Calculated properties

With r2SCAN, we obtain for orthorhombic RhYbO3 in Cmcm an energy above the ground-state hull of 23 meV atom⁻¹, an E_coh of 5.40 eV atom⁻¹, an electronic DOS g(E_F) of 0.56 per eV per atom, a Sommerfeld parameter γ from the bare DOS at E_F of 6.60 mJ/(mol K²), a crystal density of 9.86 g/cm^3 and a ΔE_f with SOC of -2.226 eV atom⁻¹.
Calculations on monoclinic CoSF in P2/m with r2SCAN yield a constant-volume heat capacity at 50 K of 8.7 J/(mol K), a constant-volume heat capacity at 100 K of 29.7 J/(mol K), a constant-volume heat capacity at 200 K of 55.8 J/(mol K), a constant-volume heat capacity at 298 K of 65.1 J/(mol K), a constant-volume heat capacity at 600 K of 72.3 J/(mol K) and a constant-volume heat capacity at 1000 K of 73.8 J/(mol K).
With r2SCAN, we obtain for monoclinic PdNi3Ti2HfAs4 in Pm an energy above the ground-state hull of 24 meV atom⁻¹, an E_coh of 4.88 eV atom⁻¹, an electronic DOS g(E_F) of 0.15 per eV per atom, a Sommerfeld parameter γ from the bare DOS at E_F of 3.8 mJ/(mol K²), a crystal density of 8.33 g/cm^3 and a ΔE_f with SOC of -0.761 eV atom⁻¹.
Calculations on orthorhombic AuPdFe in Cmcm with r2SCAN yield an energy above the ground-state hull of 61 meV atom⁻¹, an E_coh of 4.11 eV atom⁻¹, an electronic DOS g(E_F) of 0.69 per eV per atom, a Sommerfeld parameter γ from the bare DOS at E_F of 4.86 mJ/(mol K²), a crystal density of 13.22 g/cm^3 and a ΔE_f with SOC of -0.060 eV atom⁻¹.
Calculations on tetragonal GaRh2V in I4/mmm with PBEsol+DMFT yield a γ_el of 12.896 mJ/(mol K²).
With r2SCAN, we obtain for Ca3Ir2Ge3 in Cmcm an energy above the ground-state hull of 25 meV atom⁻¹, an E_coh of 4.75 eV atom⁻¹, an electronic DOS g(E_F) of 0.52 per eV per atom, a Sommerfeld parameter γ from the bare DOS at E_F of 9.76 mJ/(mol K²), a crystal density of 7.14 g/cm^3 and a ΔE_f with SOC of -0.723 eV atom⁻¹.
With r2SCAN, we obtain for Zr2FePt9 in P4/mmm an energy above the ground-state hull of 3 meV atom⁻¹, an E_coh of 6.44 eV atom⁻¹, an electronic DOS g(E_F) of 0.35 per eV per atom, a Sommerfeld parameter γ from the bare DOS at E_F of 9.7 mJ/(mol K²), a crystal density of 17.53 g/cm^3 and a ΔE_f with SOC of -0.814 eV atom⁻¹.
Calculations on tetragonal Al5CoY in P4/mmm ([100] axis strained by +3%, remaining dimensions unchanged) with PBEsol+DMFT yield a γ_el of 4.886 mJ/(mol K²).
With r²SCAN+rVV10, we obtain for monoclinic NiNbSe2 in P21/c an energy above the ground-state hull of 64 meV atom⁻¹, an E_coh of 4.99 eV atom⁻¹, an electronic DOS g(E_F) of 0.29 per eV per atom, a Sommerfeld parameter γ from the bare DOS at E_F of 2.68 mJ/(mol K²) and a crystal density of 6.63 g/cm^3.
With r²SCAN+rVV10, we obtain for BaTe in Pm-3m a constant-volume heat capacity at 50 K of 34.4 J/(mol K), a constant-volume heat capacity at 100 K of 45.2 J/(mol K), a constant-volume heat capacity at 200 K of 48.6 J/(mol K), a constant-volume heat capacity at 298 K of 49.4 J/(mol K), a constant-volume heat capacity at 600 K of 49.8 J/(mol K) and a constant-volume heat capacity at 1000 K of 49.8 J/(mol K).
With r2SCAN, we obtain for trigonal FeMnV in P3m1 an energy above the ground-state hull of 42 meV atom⁻¹, an E_coh of 4.31 eV atom⁻¹, an electronic DOS g(E_F) of 0.41 per eV per atom, a Sommerfeld parameter γ from the bare DOS at E_F of 2.91 mJ/(mol K²) and a crystal density of 7.17 g/cm^3.
With r²SCAN+rVV10, we obtain for orthorhombic Sr3Te2Se in Immm a vib. entropy (50 K) of 41.4 J/(mol K), a vib. entropy (100 K) of 112.2 J/(mol K), a vib. entropy (200 K) of 205.2 J/(mol K), a vib. entropy (298 K) of 263.4 J/(mol K), a vib. entropy (600 K) of 366.6 J/(mol K) and a vib. entropy (1000 K) of 442.8 J/(mol K).
Calculations on YAG (Y3Al5O12) in Ia-3d with r2SCAN yield a vib. entropy (50 K) of 8 J/(mol K), a vib. entropy (100 K) of 46 J/(mol K), a vib. entropy (200 K) of 164 J/(mol K), a vib. entropy (298 K) of 284 J/(mol K), a vib. entropy (600 K) of 568 J/(mol K) and a vib. entropy (1000 K) of 806 J/(mol K).
Calculations on tetragonal Al6CuLa in P4/mmm with PBEsol yield a min. optical phonon freq. at Γ (imag. as negative) of 79.67 cm^-1, a linear CTE α_avg (300 K) of 12.46 ppm/°C, a mean Gruneisen parameter ⟨γ⟩ (300 K) of 1.525, a molar heat capacity at constant pressure and 300 K of 184.72 J/(mol K) and an entropy S at T = 298.15 K of 228.16 J/(mol K).
Calculations on tetragonal Mn2WTi in P4/mmm with r2SCAN yield an E_coh of 4.84 eV atom⁻¹, an electronic DOS g(E_F) of 0.23 per eV per atom, a Sommerfeld parameter γ from the bare DOS at E_F of 2.20 mJ/(mol K²), a crystal density of 10.88 g/cm^3 and a ΔE_f with SOC of -0.059 eV atom⁻¹.
Calculations on orthorhombic ZnCo5La12 in Immm with r2SCAN yield an energy above the ground-state hull of 44 meV atom⁻¹, an E_coh of 4.06 eV atom⁻¹, an electronic DOS g(E_F) of 0.69 per eV per atom, a Sommerfeld parameter γ from the bare DOS at E_F of 29.3 mJ/(mol K²) and a crystal density of 6.79 g/cm^3.